DFT results

PBEsol gives YCu2Al [R-3m] a ΘD (elastic) of 333.4 K.
r2SCAN gives the zinc beryllium oxide Zn2BeO3 [Imm2, orthorhombic] (remark: signs depend on the cell's orientation) an ionic contribution to the clamped EO tensor element r51 of -0.95 pm/V, an ionic contribution to the clamped EO tensor element r13 of -0.50 pm/V, an ionic contribution to the clamped EO tensor element r23 of 0.98 pm/V, an ionic contribution to the clamped EO tensor element r42 of 0.68 pm/V and an ionic contribution to the clamped EO tensor element r33 of 0.05 pm/V.
r2SCAN gives Pd2AuGa [Fmmm] a real part ε1 of the complex permittivity for 633 nm light of -6.2 and an absorptive part ε2 of the complex permittivity for 633 nm light of 26.
r2SCAN+rVV10 predicts that SiP [R-3m, rhombohedral] has a single-crystal elastic constant C11 of 182 GPa, a single-crystal elastic constant C12 of 35.0 GPa, a single-crystal elastic constant C13 of 9.1 GPa, a single-crystal elastic constant C33 of 35.2 GPa, a single-crystal elastic constant C44 of 13.5 GPa and a single-crystal elastic constant C14 of 0.0 GPa.